Calculated properties

Calculations on YCuOS (P4/nmm) with PET-OMat-S (machine-learned potential) yield a volume of the unit cell of 122.1 Å³ and a number of formula units Z of 2.